Calculated properties

compound; symmetry; case; lab value; method; remark; highest optical phonon frequency at Γ [cm⁻¹]
MgHg2Zn3S6; P3m1; -; -; r²SCAN; without LO-TO splitting; 388
CuScS2; P3m1, #156; -; -; r²SCANh; without LO-TO splitting; 374
TlScF6; R-3; at 10 GPa; -; r²SCAN; without LO-TO splitting; 601
NbAg2; Immm, #71; -; -; PBEsol; without LO-TO splitting; 181
Ca4YScSe6; C2/m, #12; -; -; r²SCAN; without LO-TO splitting; 230
Mg3ZnSi2O8; Cm; +2% uniaxial strain along [001]; -; HSE06; without LO-TO splitting; 866
K2AgCuTe2; P-6m2; -; -; AM05; without LO-TO splitting; 192
KBeSb; P63/mmc, #194; -; -; PBEsol; without LO-TO splitting; 507
TaB; Cmcm; -; -; r²SCAN; without LO-TO splitting; 602
LiCa5Cd5Sn; Imm2, #44; -; -; MACE-MPA-0 (machine-learned potential); without LO-TO splitting; 211
chalcopyrite CuGaSe2; I-42d, #122; +1% isotropic strain within the (100) plane; unstrained CuGaSe2 (chalcopyrite, I-42d): highest zone-centre phonon = 273 cm⁻¹ (single crystal, E mode, Raman); PET-OMat-S (machine-learned potential); without LO-TO splitting; 227
Zr4V3CrGe4; C2/m; at 15 GPa; -; r²SCAN; without LO-TO splitting; 349